Computed values

* SrPdWO₆ in P312, evaluated at temperature T = 300 K: DFT (r2SCAN) frequency below which heat is carried in 100 nm grains (50%) 67 cm-1, frequency below which heat is carried in 100 nm grains (90%) 226 cm-1
* SrPtZnAl2 in I4mm: DFT (r2SCAN) bulk modulus 75 GPa